DFT results

At the DFT-r2SCAN level, Ba3Mg4Sn4 (Immm, No. 71) shows an unscreened plasma frequency of 1.04 eV, a root-mean-square Fermi velocity of 3.28 ×10⁵ m/s, a ρ0λ product of 175 ×10⁻¹⁶ Ω m², a lowest free-carrier plasma energy of 0.54 eV, an ωp,max of 1.48 eV and a ρ × λ (best axis) of 96.9 ×10⁻¹⁶ Ω m².
According to r²SCAN+rVV10, KNaBi2Cl8 (P2/m) has a hull distance of 54 meV/atom, an E_coh of 3.00 eV atom⁻¹, a theoretical density of 3.55 g cm⁻³ and a ΔEf with SOC of -1.457 eV atom⁻¹.
At the DFT-r2SCAN level, layered perovskite La2Ti2O7 (P2_1, No. 4) (remark: signs depend on the cell's orientation) shows a piezoelectric strain tensor component d14 of -4.4 pC/N, a piezoelectric strain tensor component d16 of -8.3 pC/N, a piezoelectric strain tensor component d21 of 2.8 pC/N, a piezoelectric strain tensor component d22 of -21.7 pC/N, a piezoelectric strain tensor component d23 of 6.7 pC/N and a piezoelectric strain tensor component d25 of -0.9 pC/N.
At the DFT-r2SCAN level, VCrRhPt (I-4m2) shows an EFG tensor eigenvalue Vzz for V of 2.73 ×10²¹ V/m², a η of the EFG at V of 0.00, a V quadrupolar coupling constant CQ (absolute value) of 3.43 MHz, a highest V NQR frequency of 0.735 MHz, an EFG tensor eigenvalue Vzz for Cr of -1.60 ×10²¹ V/m² and a η of the EFG at Cr of 0.00.
According to TASK, the (100) facet of Ba2CoB2O6 (C2/m, No. 12) (12.5 Å film) (remark: not the ground state) has a surface IP of 2.34 eV.
According to DFT-r2SCAN, MgSn(AsO4)2 (C2/m) has an electron DOS mass mde of 0.40 m_0, an electron effective density of states (Nc) at 300 K of 6.3e+18 cm⁻³, a splitting between the lowest and second-lowest conduction bands of 2.68 eV, a hole effective mass mh* of 2.4 m_0, a density of states effective mass of holes of 5.3 m_0 and a valence-band effective DOS at 300 K of 3e+20 cm⁻³.
According to DFT-r2SCAN, Cm2PoO2 (I4/mmm, No. 139) has an oxygen 2p occupation number per atom of 4.8 and an occupied O 2p band center relative to the valence band maximum of -4.55 eV.
At the DFT-r2SCAN level, Rb2GdGaSi4O12 (C2/c, No. 15) shows a magnetic moment per atom of 0.00 μB/atom.